Q: What does r2SCAN+U give for BaFe12O19 (P63/mmc)?
A: The hole mass (in the ab plane) is 2.0 m_e.

Task: estimate the r2SCAN+rVV10 result for VSi₂O₆ (C2/c).
Answer: calculated band gap 0.5 eV